DFT results

Calculations on YbCuSb (P63/mmc) with r²SCAN yield a ΔH_f of -0.78 eV/atom.

With r²SCAN, we obtain for orthorhombic Ca8AlSn2 (Immm) an E_above_hull of 88 meV atom⁻¹, a cohesive energy of 2.83 eV/atom, a mass per unit volume of 2.79 g/cm3 and a formation enthalpy with spin-orbit coupling of -0.392 eV/atom.

With r²SCAN, we obtain for hexagonal neptunium monophosphide (P63/mmc) (remark: doubtful: it relaxed to a cell whose proportions differ from the given one's by over 8%) a volume per atom of 25.2 Å^3/atom.

With r²SCAN, we obtain for tetragonal Zr2PdSb3 (P-4m2) a B_0 of 106 GPa.